DFT results

1. orthorhombic rubidium gold oxide RbAuO2 (space group Pmmm), temperature: 300: Boltzmann equation in r2SCAN lattice thermal conductivity (κxx + κyy + κzz)/3 at 300 K (r2SCAN, BTE) 10.95 W/mK, κ_lat along the lowest-conductivity axis (T = 300 K, r²SCAN) 1.87 W/mK, r2SCAN anisotropy ratio (max/min) of the lattice thermal conductivity κL at 300 K 15.1, mean relative phonon linewidth at 300 K (r2SCAN) 2.0 %, relative coherence contribution to the lattice thermal conductivity at 300 K (BTE, r2SCAN) 1.32 %
2. trigonal MgGeTeO6 (space group P312), temperature: 300, grain: 20: Boltzmann equation in r2SCAN lattice thermal conductivity (κxx + κyy + κzz)/3 at 300 K (r2SCAN, BTE) 25.03 W/mK, r2SCAN BTE phonon thermal conductivity κph in the direction of poorest heat conduction at 300 K 22.18 W/mK, highest-to-lowest directional ratio of lattice thermal conductivity κl at 300 K obtained by solving the BTE with r2SCAN force constants 1.39, average frequency-normalised phonon linewidth at 300 K (Boltzmann transport, r2SCAN) 0.84 %, relative coherence contribution to the lattice thermal conductivity at 300 K (BTE, r2SCAN) 1.24 %, isotropically averaged lattice contribution to the thermal conductivity for a crystallite size of 20 nm at 300 K (DFT, r2SCAN) 7.3 W/mK
3. orthorhombic barium tin sulfide BaSnS3 (space group Pnma), temperature: 300: Boltzmann equation in r2SCAN lattice thermal conductivity (κxx + κyy + κzz)/3 at 300 K (r2SCAN, BTE) 2.46 W/mK, r2SCAN BTE phonon thermal conductivity κph in the direction of poorest heat conduction at 300 K 1.96 W/mK, highest-to-lowest directional ratio of lattice thermal conductivity κl at 300 K obtained by solving the BTE with r2SCAN force constants 1.71, average frequency-normalised phonon linewidth at 300 K (Boltzmann transport, r2SCAN) 2.50 %, relative coherence contribution to the lattice thermal conductivity at 300 K (BTE, r2SCAN) 7.00 %
4. GeOsS (space group Pmn21), temperature: 300, grain: 20: Boltzmann equation in r2SCAN+rVV10 lattice thermal conductivity (κxx + κyy + κzz)/3 at 300 K (r2SCAN, BTE) 27.75 W/mK, r2SCAN BTE phonon thermal conductivity κph in the direction of poorest heat conduction at 300 K 26.79 W/mK, highest-to-lowest directional ratio of lattice thermal conductivity κl at 300 K obtained by solving the BTE with r2SCAN force constants 1.10, average frequency-normalised phonon linewidth at 300 K (Boltzmann transport, r2SCAN) 0.44 %, relative coherence contribution to the lattice thermal conductivity at 300 K (BTE, r2SCAN) 0.18 %, average lattice thermal conductivity at 300 K for a grain size of 20 nm (r2SCAN+rVV10) 6.51 W/mK
5. MgO (magnesia), temperature: 300, grain: 2: Boltzmann equation in r2SCAN lattice thermal conductivity (κxx + κyy + κzz)/3 at 300 K (r2SCAN, BTE) 58.12 W/mK, r2SCAN BTE phonon thermal conductivity κph in the direction of poorest heat conduction at 300 K 58.12 W/mK, highest-to-lowest directional ratio of lattice thermal conductivity κl at 300 K obtained by solving the BTE with r2SCAN force constants 1.00, average frequency-normalised phonon linewidth at 300 K (Boltzmann transport, r2SCAN) 0.72 %, relative coherence contribution to the lattice thermal conductivity at 300 K (BTE, r2SCAN) 0.40 %, r2SCAN-BTE mean phonon thermal conductivity κph at 300 K with 2 nm grains 4.98 W/mK [experiment: thermal conductivity 36 W/(m K) (cubic)]